Computed values

Crystal & Symmetry & Method & Phonon ω_min (r2SCAN, negative if imaginary, else 0) [cm⁻¹] & Upper limit of the r2SCAN phonon spectrum [cm⁻¹] & r²SCAN mean phonon frequency [cm⁻¹] & r2SCAN ratio of the top to the bottom of the first phonon gap (1 if gapless) & Zero-point energy (r2SCAN) [meV atom⁻¹] & Lattice vibrational entropy (r2SCAN, T = 298 K) [J/(mol K)] \\
\hline
RuNa₄O₄ & I4/m, No. 87 & harmonic phonons (r²SCAN, with PBEsol+U's Born charges) & 0 & 702 & 293 & 1.06 & 54.4 & 204.3 \\
VTiN₂ & R3̄m, No. 166 & r²SCAN, harmonic & 0 & 637 & 394 & 1.22 & 73.2 & 62.4 \\
PtGa2V2Te7 & P3m1 & r²SCAN+D4, harmonic & 0 & 254 & 137 & 1 & 25.4 & 469 \\